Simulation summary

the NiMnSe2(10-11) surface [P-3m1] (top layer a half layer of Ni, then Se, from the bulk band edges) was studied in DFT-HSE06, where its surface IP equals 5.64 eV.